Simulation summary

According to PET-MAD-S 1.6 (machine-learned potential), ordered Mg0.2Zn0.8Se0.8Te0.2 (Imm2, orthorhombic) has a unit-cell volume of 491.6 Å³ and a number of atoms in the cell of 20.
According to r2SCAN meta-GGA, HfCaLi2O4 (I-4m2, tetragonal) has a unit-cell volume of 187.7 Å³, a number of atoms in the cell of 16 and a volume per atom of 11.73 Å³.